We ran r²SCAN+rVV10 on BaRhBiSb in Cmcm and found that its calculated band-gap energy (incl. SOC) is 0.00 eV.
When La8IrIn2 in C2/m is calculated with DFT-r2SCAN, the elastic stiffness constant C44 is 6.9 GPa, the elastic stiffness constant C55 is 17.7 GPa, the elastic stiffness constant C66 is 17.8 GPa, the elastic stiffness constant C15 is -6.4 GPa, the elastic stiffness constant C25 is 7.3 GPa and the elastic stiffness constant C35 is 2.7 GPa.
We ran DFT-r2SCAN on K3GdV2O8 in P2_1/m and found that its per-axis rms displacement of K atoms from equilibrium at 0 K is 0.063 Å, its per-axis rms displacement of Gd atoms from equilibrium at 0 K is 0.035 Å, its per-axis rms displacement of V atoms from equilibrium at 0 K is 0.040 Å and its per-axis rms displacement of O atoms from equilibrium at 0 K is 0.069 Å.
When substitutional Ge on the As site (Ge_As) (next to 1 Cs, 3 K and 7 Rb) in ordered Cs0.5Rb1.5KAs in P3m1 (sublattice concentration 1/8) is calculated with DFT-PBEsol, the substitutional energy is 1.89 eV.
We ran DFT-r2SCAN on ScBe5 in P6/mmm and found that its ρλ along the worst axis is 12.4 ×10⁻¹⁶ Ω m².
When FeGa4 in Im-3m is calculated with DFT-r2SCAN, the incompressibility is 89 GPa.
We ran r²SCAN+rVV10 on ordered Na1.5Li0.5PuSe3 in C2/m and found that its Vzz at the Li nucleus is 0.02 ×10²¹ V/m², its asymmetry parameter of the electric field gradient at Li is 0.34, its modulus of the lithium nuclear quadrupole coupling e²Qq/h is 0.019 MHz and its position of the highest-frequency peak in the lithium NQR spectrum is 0.010 MHz.
We ran DFT-r2SCAN on vlodavetsite (Ca2Al(SO4)2ClF2·4H2O) and found that its electron Fröhlich parameter αe is 3.42, its binding energy of the electron polaron is 196 meV, its m*_pol (electron) is 1.1 m₀, its hole Fröhlich parameter αh is 18.4 and its average longitudinal optical (LO) phonon energy is 55 meV.